Simulation summary

When electrons in gittinsite (CaZrSi$_2$O$_7$) is calculated with HSE06 + spin-orbit coupling, the maximum power factor per unit relaxation time (PF/τ) at 300 K is 8.8 ×10¹⁰ W/(m K² s), the maximum power factor per unit relaxation time (PF/τ) at 600 K is 14 ×10¹⁰ W/(m K² s) and the maximum power factor per unit relaxation time (PF/τ) at 900 K is 16 ×10¹⁰ W/(m K² s). When electrons in rhombohedral Sb2Se3 (space group R-3m) is calculated with HSE06 + spin-orbit coupling, the max. power factor/τ (Seebeck magnitude ≥ 100 μV/K, T = 300 K) is 1.4 ×10¹⁰ W/(m K² s) and the max. power factor/τ (Seebeck magnitude ≥ 100 μV/K, T = 600 K) is 6.7 ×10¹⁰ W/(m K² s). We ran HSE06 + spin-orbit coupling on electrons in rock-salt calcium polonide and found that its maximum power factor per unit relaxation time (PF/τ) at 300 K is 10 ×10¹⁰ W/(m K² s), its maximum power factor per unit relaxation time (PF/τ) at 600 K is 27 ×10¹⁰ W/(m K² s) and its maximum power factor per unit relaxation time (PF/τ) at 900 K is 48 ×10¹⁰ W/(m K² s). When electrons in GaAlAsP (space group R3m) is calculated with r²SCAN + spin-orbit coupling, the max. power factor/τ (Seebeck magnitude ≥ 100 μV/K, T = 300 K) is 13 ×10¹⁰ W/(m K² s) and the max. power factor/τ (Seebeck magnitude ≥ 100 μV/K, T = 600 K) is 50 ×10¹⁰ W/(m K² s). We ran r²SCAN + spin-orbit coupling on electrons in hexagonal barium titanate (space group P6$_3$/mmc) and found that its maximum power factor per unit relaxation time (PF/τ) at 900 K is 40 ×10¹⁰ W/(m K² s). When electrons in MgNiF$_6$ (space group R-3) is calculated with HSE06 + spin-orbit coupling (remark: The electrons are so heavy that they may hop rather than move in bands, which the calculation assumes), the maximum power factor per unit relaxation time (PF/τ) at 300 K is 16 ×10¹⁰ W/(m K² s), the maximum power factor per unit relaxation time (PF/τ) at 600 K is 15 ×10¹⁰ W/(m K² s) and the maximum power factor per unit relaxation time (PF/τ) at 900 K is 12 ×10¹⁰ W/(m K² s). When electrons in Ba$_2$(NO$_3$)(OH)$_3$ (space group P-62m) is calculated with HSE06 + spin-orbit coupling (remark: The electrons are so heavy that they may hop rather than move in bands, which the calculation assumes), the maximum power factor per unit relaxation time (PF/τ) at 300 K is 6.1 ×10¹⁰ W/(m K² s), the maximum power factor per unit relaxation time (PF/τ) at 600 K is 9.7 ×10¹⁰ W/(m K² s) and the maximum power factor per unit relaxation time (PF/τ) at 900 K is 11 ×10¹⁰ W/(m K² s). We ran r²SCAN + spin-orbit coupling on electrons in Sr$_2$ZnAsP (space group Cmc2$_1$) and found that its max. power factor/τ (Seebeck magnitude ≥ 100 μV/K, T = 300 K) is 5.0 ×10¹⁰ W/(m K² s) and its max. power factor/τ (Seebeck magnitude ≥ 100 μV/K, T = 600 K) is 14 ×10¹⁰ W/(m K² s). We ran HSE06 + spin-orbit coupling on holes in defect chalcopyrite CdGa2S4 (space group I-4) and found that its maximum power factor per unit relaxation time (PF/τ) at 300 K is 23 ×10¹⁰ W/(m K² s), its maximum power factor per unit relaxation time (PF/τ) at 600 K is 48 ×10¹⁰ W/(m K² s) and its maximum power factor per unit relaxation time (PF/τ) at 900 K is 61 ×10¹⁰ W/(m K² s). We ran HSE06 + spin-orbit coupling on electrons in ScGaO3 (space group P63/mmc) and found that its maximum power factor per unit relaxation time (PF/τ) at 300 K is 2.5 ×10¹⁰ W/(m K² s) and its maximum power factor per unit relaxation time (PF/τ) at 900 K is 14 ×10¹⁰ W/(m K² s). We ran HSE06 + spin-orbit coupling on holes in silver thiophosphate (space group P-43n) and found that its maximum power factor per unit relaxation time (PF/τ) at 300 K is 22 ×10¹⁰ W/(m K² s), its maximum power factor per unit relaxation time (PF/τ) at 600 K is 50 ×10¹⁰ W/(m K² s) and its maximum power factor per unit relaxation time (PF/τ) at 900 K is 68 ×10¹⁰ W/(m K² s). We ran r²SCAN + spin-orbit coupling on electrons in SrMo2O4(AsO4)2 (space group P21/c) and found that its maximum power factor per unit relaxation time (PF/τ) at 300 K is 11 ×10¹⁰ W/(m K² s), its maximum power factor per unit relaxation time (PF/τ) at 600 K is 24 ×10¹⁰ W/(m K² s) and its maximum power factor per unit relaxation time (PF/τ) at 900 K is 31 ×10¹⁰ W/(m K² s).